| Compound | Space group | System | Theory | Result |
|---|---|---|---|---|
| monoclinic BaCrSe2F | P21/m, monoclinic | - | r2SCAN meta-GGA | single-crystal elastic constant C11 83.3 GPa; single-crystal elastic constant C12 41.1 GPa; single-crystal elastic constant C13 37.0 GPa; single-crystal elastic constant C22 116 GPa; single-crystal elastic constant C23 38.8 GPa; single-crystal elastic constant C33 75.7 GPa |
| Heusler Co2FeSi | - | - | HSEsol | lowest zone-center optical phonon frequency (negative if imaginary) 264.9 cm^-1 |
| monoclinic TlAc3O3 | C2/m, monoclinic | - | r2SCAN+rVV10 | formation energy per atom -2.75 eV per atom |
| trigonal RbPbTlBr6 | P312, trigonal | (11-20)-plane biaxial strain: +1.5%, cell clamped out of plane | DFT (PBEsol) | energy relative to the unstrained structure 1.174 meV/atom; average in-plane normal stress (+ tensile, − compressive) 0.306 GPa |
| spinel ZnSc2S4 | - | Li-for-Zn substitution | DD-RSH-CAM | charge-state transition level (0/1-) referenced to the VBM 0.05 eV; charge-state transition level (0/1-) under the CBM 1.98 eV |
| monoclinic Rb3Sr2NpO6 | C2/m, monoclinic | - | r2SCAN+U | volume 18.7 Å³/atom |
| orthorhombic ZnBeO2 | Pna21, orthorhombic | (010) slab | r2SCAN meta-GGA | surface energy per unit area 1.29 J/m2 |
| tetragonal TaIr2Zn | I4/mmm, tetragonal | - | r2SCAN meta-GGA | minimum Ir–Zn interatomic distance 2.71 Å; minimum Ta–Ir interatomic distance 2.71 Å |